DFT results

SnPbCd2SeTe3 (No. 6) by DFT (r2SCAN) → average distance from Pb to its 3 nearest neighbors 3.104 angstrom, average distance from Sn to its 3 nearest neighbors 2.968 angstrom